{"compound": "C6H8Ag2N4O6S(11-1) surface", "space_group": "P-1", "system": "terminated by H (out of HO2) over CNO, 2 H, 2 O (out of HO2) and AgH", "method": "r2SCAN+rVV10", "occupied surface-state energy relative to the VBM [eV]": 0.11, "mean tensile surface stress (τ11 + τ22)/2 [N/m]": 0.4}
{"compound": "YCo3O6(131) surface", "space_group": "C2/m", "system": "terminated by 3 O over YCo3", "method": "r2SCAN+U", "occupied surface-state energy relative to the VBM [eV]": 0.40, "depth of empty surface states below the conduction band minimum [eV]": 0.37, "mean tensile surface stress (τ11 + τ22)/2 [N/m]": 1.3}